First-principles data

Tl₂CN₂ in P-1 by r2SCAN+rVV10 -> heat capacity Cv at 50 K 46.5 J/(mol K), heat capacity Cv at 100 K 69.5 J/(mol K), heat capacity Cv at 200 K 87.5 J/(mol K), heat capacity Cv at 298 K 96.5 J/(mol K), heat capacity Cv at 600 K 110.0 J/(mol K), heat capacity Cv at 1000 K 117.5 J/(mol K)
HfCoAl₅ in P4/mmm by PBEsol+DMFT -> coefficient of the T-linear term in the electronic heat capacity 6.132 mJ/(mol K²)
melt-quenched amorphous Sb₁₃In₆Se₈₁ by r2SCAN+rVV10 (remark: a learned potential made the glass) -> vibrational entropy at 300 K 5.36 k_B per atom, zero-point vibrational energy (ZPVE) 23.1 meV per atom
tetragonal Ta in P4₂/mnm by DFT (r2SCAN) -> formation energy relative to the convex hull 0.0 meV per atom, atomisation energy per atom 7.97 eV per atom, Fermi-level density of states 0.70 per eV per atom, bare Sommerfeld coefficient 1.64 mJ/(mol K²), ρ 16.3 g cm⁻³, energy of formation including the spin-orbit interaction -0.013 eV per atom [experiment: density 16.326 g/cm³ (β); Ta (Im-3m): cohesive energy 8.1 eV per atom (0 K), Sommerfeld coefficient 6.15 mJ/(mol K²)]
BaMgF₄ in Cmc2₁ by DFT (r2SCAN) -> heat capacity Cv at 50 K 27.6 J/(mol K), heat capacity Cv at 100 K 66.6 J/(mol K), heat capacity Cv at 200 K 111.6 J/(mol K), heat capacity Cv at 298 K 129.6 J/(mol K), heat capacity Cv at 600 K 144.0 J/(mol K), heat capacity Cv at 1000 K 147.6 J/(mol K)
TaNb₂VN₄ in P3m1 by PBEsol+DMFT -> coefficient of the T-linear term in the electronic heat capacity 0.976 mJ/(mol K²)
Bi₃Al₅O₁₂ in Ia-3d by DFT (r2SCAN) -> heat capacity Cv at 50 K 56 J/(mol K), heat capacity Cv at 100 K 134 J/(mol K), heat capacity Cv at 200 K 280 J/(mol K), heat capacity Cv at 298 K 366 J/(mol K), heat capacity Cv at 600 K 456 J/(mol K), heat capacity Cv at 1000 K 482 J/(mol K)
Nb6Cr7 in R-3m by DFT (r2SCAN) -> formation energy relative to the convex hull 160 meV per atom, atomisation energy per atom 4.69 eV per atom, Fermi-level density of states 0.93 per eV per atom, bare Sommerfeld coefficient 28.5 mJ/(mol K²), ρ 7.96 g cm⁻³
CuAl₂ by DFT (r2SCAN) -> (V_compound − V_elements)/V_elements -0.159 %, formation enthalpy -46.2 kJ/mol, energy relative to competing phases 0.33 kJ/mol, modulus of elasticity in tension 115 GPa, incompressibility 114 GPa, modulus of elasticity in shear 43 GPa
Ba2Pd2GaAl in Ibam by r2SCAN+rVV10 -> formation energy relative to the convex hull 91 meV per atom, atomisation energy per atom 3.93 eV per atom, Fermi-level density of states 0.64 per eV per atom, bare Sommerfeld coefficient 9.12 mJ/(mol K²), ρ 6.03 g cm⁻³
ZnGa₆Sn₂ in C2/m by DFT (r2SCAN) -> formation energy relative to the convex hull 136 meV per atom, atomisation energy per atom 2.64 eV per atom, Fermi-level density of states 0.40 per eV per atom, bare Sommerfeld coefficient 8.55 mJ/(mol K²), ρ 6.14 g cm⁻³, energy of formation including the spin-orbit interaction 0.137 eV per atom
V4Cr2Ga3C3 in C2/c by DFT (r2SCAN) -> formation energy relative to the convex hull 25 meV per atom, atomisation energy per atom 5.17 eV per atom, Fermi-level density of states 0.43 per eV per atom, bare Sommerfeld coefficient 12.1 mJ/(mol K²), ρ 6.53 g cm⁻³
YSc₂Ga₄ in Immm by DFT (r2SCAN) -> formation energy relative to the convex hull 12 meV per atom, atomisation energy per atom 4.07 eV per atom, Fermi-level density of states 0.61 per eV per atom, bare Sommerfeld coefficient 10.01 mJ/(mol K²), ρ 5.32 g cm⁻³
RbTlSiS₃ in C2/m by r2SCAN+rVV10 -> entropy of lattice vibrations at 50 K 49.2 J/(mol K), entropy of lattice vibrations at 100 K 103.2 J/(mol K), entropy of lattice vibrations at 200 K 177.6 J/(mol K), entropy of lattice vibrations at 298 K 229.2 J/(mol K), entropy of lattice vibrations at 600 K 327.0 J/(mol K), entropy of lattice vibrations at 1000 K 402.0 J/(mol K)
Ca₄Ta₂O₉ in P-3c1 by DFT (r2SCAN) -> entropy of lattice vibrations at 50 K 16 J/(mol K), entropy of lattice vibrations at 100 K 68 J/(mol K), entropy of lattice vibrations at 200 K 189 J/(mol K), entropy of lattice vibrations at 298 K 294 J/(mol K), entropy of lattice vibrations at 600 K 520 J/(mol K), entropy of lattice vibrations at 1000 K 704 J/(mol K)
Mn₂Co₃Zn in Cmmm by DFT (r2SCAN) -> formation energy relative to the convex hull 100 meV per atom, atomisation energy per atom 3.74 eV per atom, Fermi-level density of states 0.74 per eV per atom, bare Sommerfeld coefficient 10.38 mJ/(mol K²), ρ 8.20 g cm⁻³
HfCoZn in Cmcm by DFT (r2SCAN) -> formation energy relative to the convex hull 0.0 meV per atom, atomisation energy per atom 4.49 eV per atom, Fermi-level density of states 0.46 per eV per atom, bare Sommerfeld coefficient 3.21 mJ/(mol K²), ρ 11.32 g cm⁻³, energy of formation including the spin-orbit interaction -0.313 eV per atom
CrIr₂Zn in P4/mmm by DFT (r2SCAN) -> formation energy relative to the convex hull 20 meV per atom, atomisation energy per atom 5.06 eV per atom, Fermi-level density of states 0.58 per eV per atom, bare Sommerfeld coefficient 5.44 mJ/(mol K²), ρ 15.33 g cm⁻³, energy of formation including the spin-orbit interaction -0.246 eV per atom
Ba₃BiZr₂O₉ in P-3m1 by DFT (r2SCAN) -> formation energy relative to the convex hull 50 meV per atom, atomisation energy per atom 6.04 eV per atom, Fermi-level density of states 0.03 per eV per atom, bare Sommerfeld coefficient 0.9 mJ/(mol K²), ρ 6.76 g cm⁻³, energy of formation including the spin-orbit interaction -2.979 eV per atom
Cd2Sn2SbAs3 in C2 by r2SCAN+rVV10 -> heat capacity Cv at 50 K 82.4 J/(mol K), heat capacity Cv at 100 K 143.2 J/(mol K), heat capacity Cv at 200 K 181.6 J/(mol K), heat capacity Cv at 298 K 191.2 J/(mol K), heat capacity Cv at 600 K 197.6 J/(mol K), heat capacity Cv at 1000 K 198.4 J/(mol K)
Co₂AlSi in P4/mmm by PBEsol+DMFT -> coefficient of the T-linear term in the electronic heat capacity 5.680 mJ/(mol K²)
BaSrMg₄ in F-43m by DFT (PBEsol) -> minimum optical phonon frequency ω_min at the Γ point (imaginary modes negative) 92.40 cm-1, isotropically averaged linear thermal expansion coefficient (TEC) at 300 K 22.26 ppm/K, Gruneisen gamma at 300 K 1.287, isobaric heat capacity Cp at T = 300 K 152.10 J/(mol K), entropy at 298.15 K 243.60 J/(mol K)
NaMn₃Cl₈ in C2/m by r2SCAN+U+rVV10 -> formation energy relative to the convex hull 20 meV per atom, Fermi-level density of states 0.27 per eV per atom, bare Sommerfeld coefficient 7.7 mJ/(mol K²), ρ 2.83 g cm⁻³
Hf₆ZnBi₂ in P-62m by DFT (r2SCAN) -> formation energy relative to the convex hull 0.0 meV per atom, atomisation energy per atom 5.15 eV per atom, Fermi-level density of states 0.40 per eV per atom, bare Sommerfeld coefficient 8.55 mJ/(mol K²), ρ 13.13 g cm⁻³, energy of formation including the spin-orbit interaction -0.222 eV per atom
Ge₂P₂S₆ in Pc by r2SCAN+rVV10 -> entropy of lattice vibrations at 50 K 37 J/(mol K), entropy of lattice vibrations at 100 K 101 J/(mol K), entropy of lattice vibrations at 200 K 210 J/(mol K), entropy of lattice vibrations at 298 K 291 J/(mol K), entropy of lattice vibrations at 600 K 451 J/(mol K), entropy of lattice vibrations at 1000 K 575 J/(mol K)
InAl₃N₄ in Cm by DFT (r2SCAN) -> entropy of lattice vibrations at 50 K 4.0 J/(mol K), entropy of lattice vibrations at 100 K 18.4 J/(mol K), entropy of lattice vibrations at 200 K 60.8 J/(mol K), entropy of lattice vibrations at 298 K 104.8 J/(mol K), entropy of lattice vibrations at 600 K 213.6 J/(mol K), entropy of lattice vibrations at 1000 K 308.0 J/(mol K)
IrBe in P-6m2 by r2SCAN, harmonic -> top-to-bottom frequency ratio of the lowest-lying gap in the r2SCAN phonon spectrum (set to 1 in the absence of a gap) 1.60, zero-point energy (ZPE) calculated with r2SCAN 53.0 meV per atom, r2SCAN vibrational entropy at 298 K 49.6 J/(mol K)
EuSeO₄ in Cmcm by DFT (r2SCAN) -> formation energy relative to the convex hull 119 meV per atom, atomisation energy per atom 4.42 eV per atom, Fermi-level density of states 0.24 per eV per atom, bare Sommerfeld coefficient 3.42 mJ/(mol K²), ρ 5.02 g cm⁻³
La₂CuGe in P2₁/m by DFT (r2SCAN) -> formation energy relative to the convex hull 71 meV per atom, atomisation energy per atom 4.48 eV per atom, Fermi-level density of states 0.77 per eV per atom, bare Sommerfeld coefficient 7.28 mJ/(mol K²), ρ 6.52 g cm⁻³
Au₂AgIn in Fm-3m by DFT (r2SCAN) -> formation energy relative to the convex hull 36 meV per atom, atomisation energy per atom 3.17 eV per atom, Fermi-level density of states 0.26 per eV per atom, bare Sommerfeld coefficient 2.44 mJ/(mol K²), ρ 13.87 g cm⁻³, energy of formation including the spin-orbit interaction -0.138 eV per atom
TaAl₅ in P6₃22 by DFT (r2SCAN) -> formation energy relative to the convex hull 61 meV per atom, atomisation energy per atom 4.50 eV per atom, Fermi-level density of states 0.54 per eV per atom, bare Sommerfeld coefficient 7.68 mJ/(mol K²), ρ 5.48 g cm⁻³, energy of formation including the spin-orbit interaction -0.185 eV per atom
Ag₂O₃ in Fdd2 by PET-OMAD-S (machine-learned potential) -> minimum optical phonon frequency ω_min at the Γ point (imaginary modes negative) 98.93 cm-1, isotropically averaged linear thermal expansion coefficient (TEC) at 300 K 9.692 ppm/K, Gruneisen gamma at 300 K 0.833, isobaric heat capacity Cp at T = 300 K 99.50 J/(mol K), entropy at 298.15 K 108.65 J/(mol K)